DFT results

Within PET-OMAD-S (machine-learned potential), ordered Mg0.5Cd0.25Zn0.25S (space group P3m1, trigonal) (P3m1 configuration, 40% heteroatomic pairs) is found to have a relative energy vs. the P3m1 ordering with 20% heteroatomic pairs of 0.713 meV/atom.